{"formula": "K2CaBeF6", "sg": "Fm-3m, cubic", "xc": "r²SCAN0", "magnetic moment per formula unit [μB]": 0.00}
{"formula": "Mn3Ni5", "sg": "Im-3m", "xc": "DFT (PBEsol)", "remark": "another spin order may be lower", "magnetic moment per formula unit [μB]": 13.89}
{"formula": "Ga3N2O2F11", "sg": "P-1, triclinic", "xc": "r²SCAN+rVV10", "magnetic moment per formula unit [μB]": 0.00}
{"formula": "RbRu2P2", "sg": "I4/mmm, tetragonal", "xc": "DFT (r2SCAN)", "magnetic moment per formula unit [μB]": 0.00}
{"formula": "ThPdSn", "sg": "F-43m, cubic", "xc": "DFT (r2SCAN)", "magnetic moment per formula unit [μB]": 0.00}
{"formula": "chalcopyrite BeSnAs2", "sg": "I-42d", "xc": "HSE06+D3", "magnetic moment per formula unit [μB]": 0.00}
{"formula": "niobium arsenide (NbAs)", "sg": "I41md, tetragonal", "xc": "DFT (PBEsol)", "magnetic moment per formula unit [μB]": 0.00}
{"formula": "Mn2Ni2Pt3Au", "sg": "Pmmm", "xc": "DFT (PBE)", "magnetic moment per formula unit [μB]": 9.51}
{"formula": "L12 Fe3Pt", "sg": "Pm-3m, cubic", "xc": "DFT (LDA)", "magnetic moment per formula unit [μB]": 8.28}
{"formula": "In4Al4SnSiTe8", "sg": "P-4, tetragonal", "xc": "r²SCAN+rVV10", "magnetic moment per formula unit [μB]": 0.00}
{"formula": "L21 MnCo2Al", "xc": "vdW-DF2", "magnetic moment per formula unit [μB]": 4.02}
{"formula": "CaSiB2O6", "sg": "I-42d, tetragonal", "xc": "DFT (PBE)", "magnetic moment per formula unit [μB]": 0.00}
{"formula": "MnRhIrSi", "sg": "F-43m, cubic", "xc": "DFT (r2SCAN)", "magnetic moment per formula unit [μB]": 5.0}
{"formula": "AcThPTe", "sg": "R3m", "xc": "DFT (r2SCAN)", "magnetic moment per formula unit [μB]": 0.00}
{"formula": "Ca33Mn4GeO38", "sg": "R3, rhombohedral", "xc": "r²SCANh", "remark": "the magnetic order is undecided", "magnetic moment per formula unit [μB]": 0.00}
{"formula": "CoFe", "sg": "P2/c, monoclinic", "xc": "DFT (PBE)", "remark": "another spin order may be lower", "magnetic moment per formula unit [μB]": 4.34}
{"formula": "Ti2CuZn3", "sg": "R-3m, rhombohedral", "xc": "DFT (PBEsol)", "remark": "another spin order may be lower", "magnetic moment per formula unit [μB]": 2.38}
{"formula": "Al2WCN2", "sg": "P3m1", "xc": "DFT (PBEsol)", "magnetic moment per formula unit [μB]": 0.00}
{"formula": "La2NiO4", "sg": "I4/mmm", "xc": "vdW-DF2", "remark": "other calculations of this phase find no net moment", "magnetic moment per formula unit [μB]": 1.06}
{"formula": "Li12O4ICl3", "sg": "Im-3m, cubic", "xc": "DFT (r2SCAN)", "magnetic moment per formula unit [μB]": 0.00}
{"formula": "In2GeBi2", "sg": "P-1, triclinic", "xc": "r²SCAN+rVV10", "magnetic moment per formula unit [μB]": 0.00}
{"formula": "CoRuF6", "sg": "P312, trigonal", "xc": "DFT (PBEsol)", "magnetic moment per formula unit [μB]": 5.00}
{"formula": "Fe2SiO4", "sg": "Pnma", "xc": "r²SCAN+U", "magnetic moment per formula unit [μB]": 0.00}
{"formula": "Sc2MnPt9", "sg": "P4/mmm, tetragonal", "xc": "DFT (PBEsol)", "magnetic moment per formula unit [μB]": 3.91}
{"formula": "ZrNiPt7", "sg": "Fmm2, orthorhombic", "xc": "DFT (PBEsol)", "magnetic moment per formula unit [μB]": 0.50}
{"formula": "Tl7CuF9", "sg": "C2/m, monoclinic", "xc": "DFT (r2SCAN)", "magnetic moment per formula unit [μB]": 0.00}
{"formula": "RbPd2Tl", "sg": "Cmmm, orthorhombic", "xc": "DFT (r2SCAN)", "magnetic moment per formula unit [μB]": 0.00}
{"formula": "calcium selenate (CaSeO4)", "sg": "I41/a, tetragonal", "xc": "HSE06+D3", "magnetic moment per formula unit [μB]": 0.00}
{"formula": "MgIn2SiP4", "sg": "I-42m, tetragonal", "xc": "r²SCAN+rVV10", "magnetic moment per formula unit [μB]": 0.00}
{"formula": "LiGdAu2P2", "sg": "P-3m1, trigonal", "xc": "DFT (r2SCAN)", "remark": "the magnetic order is undecided", "magnetic moment per formula unit [μB]": 7.03}
{"formula": "C15b Laves phase MgCu4Sn", "xc": "DFT (r2SCAN)", "magnetic moment per formula unit [μB]": 0.00}
{"formula": "CrNi3S4", "sg": "P-43m", "xc": "hybrid DFT (HSE06)", "remark": "doubtful", "magnetic moment per formula unit [μB]": 2.0}